First-principles data

orthorhombic Sr2RhSe3F in Pca21
functional: DFT-r2SCAN
unit-cell volume (Z = 8): 1322 Å³

Zr2SnO5 in P-1
functional: DFT-r2SCAN
unit-cell volume (Z = 6): 642.7 Å³